Calculated properties

crystal & space group & method & result \\
\hline
Cd2Pb3S3Se2 & Imm2, orthorhombic & HSE06 & calculated band gap 0.9 eV \\
Mo4Nb2W3 & P-3m1, trigonal & PBEsol & volume 16 Å³/atom \\
Cu2PtRh & Cmmm, orthorhombic & OFR2 & energy of formation 0.0 eV/atom \\
SrInAl & Ima2 & r2SCAN & plasma frequency 2.58 eV; rms Fermi velocity 5.75 ×10⁵ m/s; resistivity times mean free path 46.1 ×10⁻¹⁶ Ω m²; lowest plasma frequency 2.14 eV; highest plasma frequency 3.10 eV; resistivity times mean free path along best axis 33.1 ×10⁻¹⁶ Ω m² \\